First-principles data

Task: estimate the r2SCAN+U result for MgNb2V2O8 in C2.
Answer: average Bader charge of Mg 1.76 e, average Bader charge of Nb 2.77 e, average Bader charge of V 1.57 e and average Bader charge of O -1.31 e

Q: What does r²SCAN give for monoclinic Hf₂Mn₇ in C2, No. 5?
A: The average Bader charge of Hf is 1.24 e and the average Bader charge of Mn is -0.36 e.

Task: estimate the r²SCAN result for trigonal CaPaNi₂P₂ in P3̄m1, No. 164.
Answer: average Bader charge of Ca 1.42 e, average Bader charge of Pa 1.73 e, average Bader charge of Ni -0.38 e and average Bader charge of P -1.20 e

Task: estimate the r²SCAN result for MnIr3Al2 in P4/mmm.
Answer: average Bader charge of Mn 0.96 e, average Bader charge of Ir -1.84 e and average Bader charge of Al 2.28 e

Q: What does r²SCAN give for SrLaGa in Pnma?
A: The average Bader charge of Sr is 1.19 e, the average Bader charge of La is 1.04 e and the average Bader charge of Ga is -2.23 e.

Task: estimate the r²SCAN result for monoclinic Fe₃CoAs₄ in Pm, No. 6.
Answer: average Bader charge of Fe 0.48 e, average Bader charge of Co 0.19 e and average Bader charge of As -0.41 e

Task: estimate the r²SCAN result for rhombohedral Na₂TlIn₆ in R3̄m, No. 166.
Answer: average Bader charge of Na 0.81 e, average Bader charge of Tl -0.06 e and average Bader charge of In -0.26 e

Task: estimate the r²SCAN result for trigonal CsKTcF₆ in P3̄1c, No. 163.
Answer: average Bader charge of Cs 0.95 e, average Bader charge of K 0.91 e, average Bader charge of Tc 2.41 e and average Bader charge of F -0.71 e

Task: estimate the r²SCAN result for PbTa2V2O11 in R-3m.
Answer: average Bader charge of Pb 1.58 e, average Bader charge of Ta 3.10 e, average Bader charge of V 2.28 e and average Bader charge of O -1.12 e

Q: What does r²SCAN give for Ir3Pd in I4/mmm?
A: The average Bader charge of Ir is -0.02 e and the average Bader charge of Pd is 0.07 e.

Task: estimate the r²SCAN result for monoclinic Ba₅Pd₃ in C2/m, No. 12.
Answer: average Bader charge of Ba 0.99 e and average Bader charge of Pd -1.65 e

Q: What does r2SCAN+U give for triclinic CuCoIrO₆ in P1̄, No. 2?
A: The average Bader charge of Cu is 1.33 e, the average Bader charge of Co is 1.57 e, the average Bader charge of Ir is 2.33 e and the average Bader charge of O is -0.87 e.

Task: estimate the r²SCAN result for Na4Ga3Ge3O12Br in P-43n.
Answer: average Bader charge of Na 0.89 e, average Bader charge of Ga 1.98 e, average Bader charge of Ge 2.49 e, average Bader charge of O -1.34 e and average Bader charge of Br -0.86 e

Q: What does r²SCAN give for monoclinic Hf₅S₈ in C2/m, No. 12?
A: The average Bader charge of Hf is 2.00 e and the average Bader charge of S is -1.25 e.

Q: What does r²SCAN give for La5AuZn4 in P4/mmm?
A: The average Bader charge of La is 1.19 e, the average Bader charge of Au is -1.53 e and the average Bader charge of Zn is -1.11 e.

Task: estimate the r²SCAN result for rhombohedral Ac₆UO₁₂ in R3̄, No. 148.
Answer: average Bader charge of Ac 2.26 e, average Bader charge of U 2.94 e and average Bader charge of O -1.37 e

Task: estimate the r²SCAN result for tetragonal Y₂Pt₃GaAl₄ in P4̄m2, No. 115.
Answer: average Bader charge of Y 1.78 e, average Bader charge of Pt -3.22 e, average Bader charge of Ga -0.91 e and average Bader charge of Al 1.75 e

Task: estimate the r²SCAN result for tetragonal YMn₂Ga₅ in I4/mmm, No. 139.
Answer: average Bader charge of Y 1.46 e, average Bader charge of Mn 0.33 e and average Bader charge of Ga -0.43 e

Q: What does r²SCAN give for monoclinic SiPN₃ in Cc, No. 9?
A: The average Bader charge of Si is 3.23 e, the average Bader charge of P is 3.62 e and the average Bader charge of N is -2.28 e.

Task: estimate the r2SCAN+rVV10 result for rhombohedral palladium diselenide in R3̄m, No. 166.
Answer: average Bader charge of Pd 0.30 e and average Bader charge of Se -0.15 e

Task: estimate the r2SCAN+rVV10 result for C24H23BrO3 in P1.
Answer: average Bader charge of C 0.11 e, average Bader charge of H 0.05 e, average Bader charge of O -1.18 e and average Bader charge of Br -0.14 e

Task: estimate the r²SCAN result for orthorhombic Nb₃Mn₂Al₃ in Immm, No. 71.
Answer: average Bader charge of Nb 0.10 e, average Bader charge of Mn -0.32 e and average Bader charge of Al 0.12 e

Q: What does r²SCAN give for monoclinic Au₅Ge₂ in C2/c, No. 15?
A: The average Bader charge of Au is -0.24 e and the average Bader charge of Ge is 0.59 e.

Q: What does r2SCAN+rVV10 give for triclinic C₂₆H₂₆Br₂CuN₆O₂S₂ in P1̄, No. 2?
A: The average Bader charge of N is -1.33 e, the average Bader charge of H is 0.14 e, the average Bader charge of Cu is 1.18 e, the average Bader charge of C is 0.27 e, the average Bader charge of O is -1.23 e and the average Bader charge of S is 0.10 e.

Q: What does r²SCAN give for orthorhombic ZnGaAlO₄ in Imma, No. 74?
A: The average Bader charge of Zn is 1.33 e, the average Bader charge of Ga is 1.99 e, the average Bader charge of Al is 2.58 e and the average Bader charge of O is -1.48 e.

Task: estimate the r²SCAN result for orthorhombic zinc metagermanate in Pmma, No. 51.
Answer: average Bader charge of Zn 1.40 e, average Bader charge of Ge 2.46 e and average Bader charge of O -1.28 e

Task: estimate the r²SCAN result for tetragonal ordered HfTa₀.₅Nb₂.₅ in I4/mmm, No. 139.
Answer: average Bader charge of Hf 0.65 e, average Bader charge of Ta -0.24 e and average Bader charge of Nb -0.21 e

Task: estimate the r2SCAN+rVV10 result for monoclinic C₈H₅MnO₃ in P2₁/c, No. 14.
Answer: average Bader charge of Mn 1.04 e, average Bader charge of H 0.11 e, average Bader charge of C 0.26 e and average Bader charge of O -1.22 e

Q: What does r²SCAN give for tetragonal La₅CuIn₄ in P4/mmm, No. 123?
A: The average Bader charge of La is 1.17 e, the average Bader charge of Cu is -1.21 e and the average Bader charge of In is -1.16 e.

Task: estimate the r2SCAN+rVV10 result for CaAgScTe3 in P21/m.
Answer: average Bader charge of Ag -0.02 e, average Bader charge of Ca 1.48 e, average Bader charge of Sc 1.70 e and average Bader charge of Te -1.05 e

Task: estimate the r2SCAN+U result for trigonal NaFeCrF₆ in P321, No. 150.
Answer: average Bader charge of Na 0.91 e, average Bader charge of Fe 1.62 e, average Bader charge of Cr 2.06 e and average Bader charge of F -0.76 e

Task: estimate the r²SCAN result for tetragonal Bi₂CmO₄At in P4/mmm, No. 123.
Answer: average Bader charge of Bi 1.79 e, mean net Bader charge per curium atom 2.17 e, average Bader charge of O -1.29 e and average Bader charge of At -0.58 e